With SevenNet-l3i5 (machine-learned potential), we obtain for tetragonal CaZrPt2 (P4/mmm, tetragonal) a unit cell volume of 82.54 Å³, a number of formula units Z of 1 and a volume per atom of 20.64 Å³.